Computed values

Within r²SCAN, AgCuWS4 [I222] is found to have a cell volume V (14 atoms) of 334.0 Å³.
Rb2K2In2O3 [No. 2] was studied in optB86b-vdW, where its cell volume V (9 atoms) equals 221.0 Å³.
rock-salt HgTe [No. 225] was studied in WC, where its cell volume V (8 atoms) equals 217.7 Å³.
BeMgGe2As4 [No. 121] was studied in r²SCAN, where its cell volume V equals 353.3 Å³ and its number of formula units Z equals 2.
TaGe [No. 109] was studied in HISS, where its cell volume V (8 atoms) equals 140.4 Å³ and its volume per atom equals 17.55 Å³.
KCdAs [No. 129] was studied in r²SCAN, where its cell volume V equals 165.5 Å³ and its number of atoms in the cell equals 6.
Y9Zn2Ga [No. 65] was studied in r²SCAN, where its cell volume V (Z = 2) equals 680.7 Å³ and its volume per atom equals 28.36 Å³.
MgRhSb [No. 216] was studied in r²SCAN, where its cell volume V equals 238.4 Å³, its number of formula units Z equals 4 and its volume per atom equals 19.87 Å³.
Ra3Pd2AgCd3 [P-62m] was studied in r²SCAN, where its cell volume V equals 267.2 Å³ and its number of atoms in the cell equals 9.
Within GGA-PBEsol, NiAl2 [No. 12] is found to have a cell volume V of 158.3 Å³ and a number of formula units Z of 4.
Pd3Sn [No. 187] was studied in DFT-LDA, where its cell volume V (4 atoms) equals 64.45 Å³.
InP was studied in GGA-PBEsol, where its cell volume V equals 202.6 Å³ and its number of atoms in the cell equals 8.
Within r²SCAN, Pd6SiAs2 [No. 189] is found to have a cell volume V of 135.4 Å³ and a number of atoms in the cell of 9.
Within MACE-MPA-0 (machine-learned potential), WRh2Cu [No. 139] is found to have a cell volume V of 111.7 Å³, a number of atoms in the cell of 8 and a volume per atom of 13.97 Å³.
Within r2SCAN+U, LiNiAcF6 [No. 149] is found to have a cell volume V (9 atoms) of 124.5 Å³.
Within GGA-PBE, Ga3PAs2 [No. 44] is found to have a cell volume V of 275.2 Å³ and a number of formula units Z of 2.
Pb2SSe [No. 156] was studied in GGA-PBEsol, where its cell volume V equals 132.4 Å³, its number of formula units Z equals 1 and its volume per atom equals 33.10 Å³.
RbMgAuSe2 [No. 13] was studied in GGA-PBEsol (remark: doubtful: it relaxed to a cell whose proportions differ from the given one's by over 8%), where its cell volume V equals 274.2 Å³ and its number of atoms in the cell equals 10.
Within PET-MAD-S 1.6 (machine-learned potential), Ti2TaIr [No. 40] is found to have a cell volume V of 257.7 Å³, a number of formula units Z of 4 and a volume per atom of 16.10 Å³.
Within PET-MAD-S 1.6 (machine-learned potential), AgCl [No. 216] is found to have a cell volume V (Z = 4) of 215.4 Å³ and a volume per atom of 26.93 Å³.
Within GGA-PBEsol, Tl2SeCl4Br2 [I4/mmm] is found to have a cell volume V of 487.9 Å³ and a number of atoms in the cell of 18.
In2W3O12 [No. 60] was studied in r²SCAN, where its cell volume V (68 atoms) equals 1273 Å³.
Within GGA-PBEsol, UNiGa5 [No. 123] (remark: not the ground state) is found to have a cell volume V of 116.6 Å³ and a number of formula units Z of 1.
Y2S2Te [No. 71] was studied in r²SCAN, where its cell volume V equals 303.0 Å³ and its number of formula units Z equals 2.